| Compound | Symmetry | System | Functional | Remark | Result |
|---|---|---|---|---|---|
| NbMo₇ | P4/mmm | - | r2SCAN+D3(BJ)+SOC | - | density of states within about 0.2 eV of the Fermi level 0.482 states/eV per atom |
| ZnGa₅ | Cmmm | - | vdW-DF3-opt1 | - | density of states within about 0.2 eV of the Fermi level 0.352 states/eV per atom |
| ordered Zr₀.₈Ti₀.₂S | C2/m | - | PBEsol | - | density of states within about 0.2 eV of the Fermi level 0.616 states/eV per atom |
| PtZn₇ | Fm-3m | - | r2SCAN | - | density of states within about 0.2 eV of the Fermi level 0.216 states/eV per atom |
| Cu3Au-type PtCu₃ | - | uniaxial strain ∥ [110]: +1.5% | r2SCAN | - | density of states within about 0.2 eV of the Fermi level 0.421 states/eV per atom; energy relative to the unstrained cell 1.285 meV/atom; uniaxial stress, positive in tension 2.243 GPa |
| LiMgIrSn | F-43m | - | HISS | - | density of states within about 0.2 eV of the Fermi level 0.322 states/eV per atom; mean Fermi velocity 9.843 10⁵ m/s; shear modulus (Hill average) 54.23 GPa; Young's modulus (Hill average) 141.1 GPa; elastic constant C11 153.1 GPa; elastic constant C12 100.3 GPa |
| ZrTaSi | P-62m | - | rev-vdW-DF2 | - | density of states within about 0.2 eV of the Fermi level 0.939 states/eV per atom |
| TiMoSi₄ | F222 | - | PBEsol | - | density of states within about 0.2 eV of the Fermi level 0.360 states/eV per atom; Drude plasma energy (mean over directions) 3.341 eV; resistivity times mean free path, ρλ (mean over directions) 19.50 10⁻¹⁶ Ω m² |
| YPd₅Se | P4/mmm | uniaxial strain ∥ [001]: +1.5% | v2-sregTM | - | density of states within about 0.2 eV of the Fermi level 0.485 states/eV per atom |
| Sc6Sn2O | - | (0001) film, about 10 Å thick (on the ordered crystal's own axes) | PBEsol | - | density of states within about 0.2 eV of the Fermi level 1.334 states/eV per atom |
| L12 TiPt₃ | Pm-3m | at p = 8 GPa | r2SCAN+rVV10 | - | density of states within about 0.2 eV of the Fermi level 0.351 states/eV per atom; mean Fermi velocity 2.933 10⁵ m/s |
| CrGa₂Se₄ | P-3m1 | at the lattice parameters of CrGa₂S₄ | LDA+U | - | density of states within about 0.2 eV of the Fermi level 0.349 states/eV per atom; spin polarisation near the Fermi level 70.95 %; largest spin moment on one atom 3.612 μB |
| Ta₂Nb₂Ru₅ | Immm | - | PBEsol | - | density of states within about 0.2 eV of the Fermi level 0.811 states/eV per atom; shear modulus (Hill average) 100.2 GPa; Young's modulus (Hill average) 266.4 GPa; Poisson's ratio (Hill average) 0.329; longitudinal speed of sound in a polycrystal 5.567 km/s; transverse speed of sound in a polycrystal 2.808 km/s |
| TiRuPt₂Si₅ | P3m1 | uniaxial strain ∥ [0001]: +0.75% | r2SCAN | - | density of states within about 0.2 eV of the Fermi level 0.331 states/eV per atom; energy relative to the unstrained cell 0.452 meV/atom; uniaxial stress, positive in tension 1.339 GPa |
| CsVI₆ | F-43m | - | r2SCAN | - | density of states within about 0.2 eV of the Fermi level 1.281 states/eV per atom; largest spin moment on one atom 1.377 μB |
| Zr₂Nb₂Pd | I4/mmm | - | HSE06 | - | density of states within about 0.2 eV of the Fermi level 0.794 states/eV per atom |
| IrGe | Pnma | +1.8% shear strain between [100] and [001] | LDA | - | density of states within about 0.2 eV of the Fermi level 0.540 states/eV per atom |
| PtAlSn | F-43m | - | r2SCAN | - | density of states within about 0.2 eV of the Fermi level 0.320 states/eV per atom; mean Fermi velocity 10.39 10⁵ m/s; Drude plasma energy (mean over directions) 7.212 eV; resistivity times mean free path, ρλ (mean over directions) 10.76 10⁻¹⁶ Ω m² |
| VMoS2Se2 | R3m | -0.8% biaxial strain in the (0001) plane | rev-vdW-DF2 | - | density of states within about 0.2 eV of the Fermi level 0.287 states/eV per atom; spin polarisation near the Fermi level -35.28 %; largest spin moment on one atom 0.719 μB; energy relative to the unstrained cell 1.659 meV/atom; mean in-plane stress, positive in tension -1.740 GPa |
| Ta₂Cu | I4/mmm | at the lattice parameters of Ta₂Pt | r2SCAN | - | density of states within about 0.2 eV of the Fermi level 0.774 states/eV per atom; mean Fermi velocity 4.673 10⁵ m/s |
| Rb3O4F | I4/mmm | - | HSE12s | - | density of states within about 0.2 eV of the Fermi level 1.317 states/eV per atom |
| Pt₃Cu | I4/mmm | - | HSE03 | - | density of states within about 0.2 eV of the Fermi level 0.998 states/eV per atom; mean Fermi velocity 3.124 10⁵ m/s |
| (100)-oriented Mg₃WRh₄ surface | I4/mmm | 4.3-Å-thick slab | HSE06 | doubtful | density of states within about 0.2 eV of the Fermi level 0.341 states/eV per atom |
| Ge₃S₂SeTe₃ | R3 | - | mBEEF | - | density of states within about 0.2 eV of the Fermi level 0.462 states/eV per atom |
| rock salt cadmium monoxide | - | (001) plane strained biaxially by +1.6%, remaining dimensions unchanged | optB88-vdW | - | density of states within about 0.2 eV of the Fermi level 0.237 states/eV per atom; mean Fermi velocity 2.136 10⁵ m/s |
| HfV₂CN₂ | I4mm | - | HSE12s+SOC | - | density of states within about 0.2 eV of the Fermi level 0.335 states/eV per atom |
| CePt2Zn3 | P6/mmm | -3% biaxial strain in the (0001) plane, other dimensions held | TASK | - | density of states within about 0.2 eV of the Fermi level 0.933 states/eV per atom; spin polarisation near the Fermi level 52.74 %; largest spin moment on one atom 0.566 μB |
| Pd2PtAl | P4/mmm | - | PBEsol | - | density of states within about 0.2 eV of the Fermi level 0.482 states/eV per atom; mean Fermi velocity 6.172 10⁵ m/s; shear modulus (Hill average) 66.82 GPa; Young's modulus (Hill average) 181.2 GPa; elastic constant C11 294.5 GPa; elastic constant C12 139.2 GPa |
| WGe₂ (tungsten digermanide) | I4/mmm | under biaxial strain of -2.4% in the (110) plane | MS-PBEl | - | density of states within about 0.2 eV of the Fermi level 0.206 states/eV per atom; mean Fermi velocity 4.571 10⁵ m/s |
| Ca₂CdSnN | P4/mmm | - | AM05 | - | density of states within about 0.2 eV of the Fermi level 0.552 states/eV per atom |
| LaCo₂SiP | I4mm | - | r2SCAN | - | density of states within about 0.2 eV of the Fermi level 0.500 states/eV per atom; spin polarisation near the Fermi level -0.34 %; shear modulus (Hill average) 78.05 GPa; Young's modulus (Hill average) 189.9 GPa; elastic constant C11 256.6 GPa; elastic constant C12 52.47 GPa |
| Ti₃SeTe₅ | P3m1 | shear strain of +4.5% between the [1-100] and [11-20] directions | r2SCAN+D3(BJ) | - | density of states within about 0.2 eV of the Fermi level 0.406 states/eV per atom; energy relative to the unstrained cell 5.382 meV/atom; shear stress 1.529 GPa |